orthorhombic CN₆O (Pnma), at p = 4 GPa; r2SCAN+D3(BJ); computed bandgap energy 3.65 eV